Simulation summary

CaAg5F8 (#82) by DFT (r2SCAN) => net moment per formula unit 1.00 μB
WTi3N4 (#25) by mBEEF (remark: another spin order may be lower) => net moment per formula unit 1.93 μB